{"compound": "Sm3ReO8", "space_group": "P21/c", "method": "HSE06", "remark": "4f levels left out", "calculated bandgap [eV]": 3.04}
{"compound": "Zr3NbMg2C2", "space_group": "P-3m1", "system": "P3m1 order with 0% unlike pairs", "method": "HSE03", "calculated bandgap [eV]": 0.00}